Computed values

crystal  space group  case  method  result
PbReO4Cl  Pmn21  -  DFT-r2SCAN  refractive indices for light polarised (along a) 2.063; refractive indices for light polarised (along b) 2.036; refractive indices for light polarised (along c) 1.976
SrLa  I-4m2  -  DFT-r2SCAN  density 4.06 g/cm³; cohesive energy 2.71 eV/atom; states at Fermi level 1.00 per eV per atom
Ba3FeNb2O9  C2/m, #12  -  r2SCAN+U  mean Bader basin volume (Ba) 21.5 Å³; mean Bader basin volume (Fe) 9.3 Å³; mean Bader basin volume (Nb) 8.9 Å³; mean Bader basin volume (O) 12.9 Å³
Ce2NiGa12  P4/nbm, #125  -  DFT-r2SCAN  largest spin moment within a sphere 0.97 μB; best other order less best altermagnet -17 meV per magnetic atom
β-Al0.5Ga1.5O3/β-Al0.75In0.25GaO3 on β-Ga2O3(010)  -  -  a dielectric-dependent hybrid + SOC  electron barrier from the first layer into the second 0.048 eV; calculated first layer's gap 5.440 eV; calculated second layer's gap 5.541 eV
NbPdCu2  Pmmn  -  DFT-r2SCAN  reflectance (450 nm) 53 %; reflectance (550 nm) 55 %; reflectance (633 nm) 57 %; reflectance (650 nm) 57 %
Th5Ge4As  I4/m, #87  -  DFT-r2SCAN  wavelength (dip in reflectance) 600 nm; reflectance (dip in reflectance) 39 %
CdTe  Pnnm  Sb on Te's site  r2SCAN+rVV10, against HSE06's band edges  defect's donor level, below the conduction-band bottom 1.06 eV; defect's acceptor level, above the valence-band top 0.54 eV; defect's deepest level, from the nearer band edge 0.54 eV; peak energy of the acceptor's emission 0.88 eV; defect's classical barrier to capture 0.72 eV
Hf3Ru4Sb  R-3m, #166  -  DFT-r2SCAN  states at the Fermi level 0.48 per eV per atom
SrLaMnO4  Cmcm, #63  -  DFT-HSE06  calculated gap of one spin 4.13 eV
HfTaNiP  P21/m, #11  -  DFT-r2SCAN  formation energy -0.88 eV per atom
KRhUS3  Cmcm, #63  -  DFT-r2SCAN  electrons per atom (filled shells, K 3p) 6.0; band centre from the Fermi level (filled shells, K 3p) -14.34 eV; electrons per atom (filled shells, Rh 4d) 8.0; band centre from the Fermi level (filled shells, Rh 4d) -2.54 eV; electrons per atom (filled shells, U 6d) 2.8; electrons per atom (filled shells, U 5f) 2.8